Calculated properties

Fe3O2F5 (No. 14) | HSE | total spin moment per formula unit: 0.00 μB